First-principles data

Q: What does r2SCAN+U give for Mn$_4$SnO$_8$ (C2/m)?
A: The relative change in magnetic moment per unit volumetric strain, (dM/M)/(dV/V) is 0.11 and the inverse volume compressibility is 56.7 GPa.

Q: What does r2SCAN give for NbFe$_2$B$_4$ (Immm)?
A: The relative change in magnetic moment per unit volumetric strain, (dM/M)/(dV/V) is 2.26 and the inverse volume compressibility is 242 GPa.

Task: estimate the r2SCAN+U result for AgMn$_4$O$_8$ (I4/m).
Answer: relative change in magnetic moment per unit volumetric strain, (dM/M)/(dV/V) 0.51 and inverse volume compressibility 163 GPa

Q: What does r2SCAN give for Co3MnTe4 (P-43m)?
A: The relative change in magnetic moment per unit volumetric strain, (dM/M)/(dV/V) is 0.40 and the inverse volume compressibility is 26.8 GPa.

Q: What does r2SCAN give for Zr$_2$MnPt$_3$Si$_4$ (P$\bar{4}$m2)?
A: The relative change in magnetic moment per unit volumetric strain, (dM/M)/(dV/V) is 1.74.

Task: estimate the r2SCAN result for SnVSe2 (P-6m2).
Answer: relative change in magnetic moment per unit volumetric strain, (dM/M)/(dV/V) 2.28 and inverse volume compressibility 52.4 GPa

Q: What does r2SCAN give for NbCrB$_3$ (Cmcm)?
A: The relative change in magnetic moment per unit volumetric strain, (dM/M)/(dV/V) is 3.60 and the inverse volume compressibility is 248 GPa.

Q: What does r2SCAN give for Sm$_2$Fe$_3$Si$_5$ (P4/mnc) (remark: 4f moments left out)?
A: The relative change in magnetic moment per unit volumetric strain, (dM/M)/(dV/V) is 6.11 and the inverse volume compressibility is 122 GPa.

Q: What does r2SCAN+rVV10 give for Nd$_2$Bi (I4/mmm) (remark: 4f moments left out)?
A: The relative change in magnetic moment per unit volumetric strain, (dM/M)/(dV/V) is 1.67 and the inverse volume compressibility is 57.9 GPa.

Task: estimate the r2SCAN result for V$_2$NiPd$_6$ (Fmmm).
Answer: relative change in magnetic moment per unit volumetric strain, (dM/M)/(dV/V) 2.42 and inverse volume compressibility 181 GPa

Task: estimate the r2SCAN result for CoRu$_3$ (P6$_3$/mmc).
Answer: relative change in magnetic moment per unit volumetric strain, (dM/M)/(dV/V) 5.22 and inverse volume compressibility 285 GPa

Q: What does r2SCAN give for NiCr$_5$S$_8$ (P$\bar{1}$)?
A: The relative change in magnetic moment per unit volumetric strain, (dM/M)/(dV/V) is 0.48 and the inverse volume compressibility is 83.2 GPa.

Q: What does r2SCAN give for Ti6GaAl5 (P2/m)?
A: The relative change in magnetic moment per unit volumetric strain, (dM/M)/(dV/V) is 2.07 and the inverse volume compressibility is 120 GPa.

Task: estimate the r2SCAN result for HfMn$_4$In (F$\bar{4}$3m).
Answer: relative change in magnetic moment per unit volumetric strain, (dM/M)/(dV/V) 1.33 and inverse volume compressibility 64.5 GPa

Q: What does r2SCAN give for YSc$_2$Zr (C2/m)?
A: The relative change in magnetic moment per unit volumetric strain, (dM/M)/(dV/V) is 1.25 and the inverse volume compressibility is 52.5 GPa.

Q: What does r2SCAN give for La$_6$SbO$_{12}$ (R$\bar{3}$)?
A: The relative change in magnetic moment per unit volumetric strain, (dM/M)/(dV/V) is 0.25 and the inverse volume compressibility is 130 GPa.